Ge2 In3 Mg3 Pt1 (P6̄2m); r2SCAN; unit cell volume 185.0 Å³; number of atoms in the cell 9
N5 Sc6 (C2/m); r2SCAN+rVV10; cell volume (Z = 2) 274.6 Å³
LuTaO4 (Cmc21); r2SCAN; volume of the unit cell (24 atoms) 313.4 Å³; volume per atom 13.06 Å³
Ga2 Se2 Te1 (Cm); r2SCAN+D3(BJ); cell volume V 543.9 Å³; number of formula units Z 4
I6 Na2 Te1 (P3̄1m); r2SCAN+rVV10; volume of the unit cell 351.9 Å³; number of atoms in the cell 9
Br6 Cs2 Ge1 Sn1 (Cm); r2SCAN+rVV10; unit-cell volume 736.2 Å³; number of formula units Z 2; volume per atom 36.81 Å³
K4Na3Tl2Lu9O18 (C2/m); r2SCANh; volume of the unit cell (72 atoms) 1056 Å³
CoAu2In (Pmmm); LDA; cell volume V (4 atoms) 61.92 Å³
Au1 Se2 Y3 (Immm); r2SCAN+rVV10; unit-cell volume 294.5 Å³; number of atoms in the cell 12
Mg1 N1 Rh1 (P4₂/mmc); PBEsol; volume of the conventional unit cell 78.96 Å³; number of formula units Z 2; volume per atom 13.16 Å³
InYSe2 (Cccm); PBEsol; unit-cell volume (16 atoms) 389.4 Å³
ordered Mg₀.₂₅Hg₀.₅Cd₀.₂₅Se (I4̄2m); HSE06; cell volume 456.5 Å³; number of atoms in the cell 16; volume per atom 28.53 Å³